Computed values

Gd4Zr3O12 (P1, No. 1), T = 300 K by DFT-r2SCAN -> phonon frequency below which 50% of the heat is carried for a grain size of 100 nm 58 1/cm, phonon frequency below which 90% of the heat is carried for a grain size of 100 nm 218 1/cm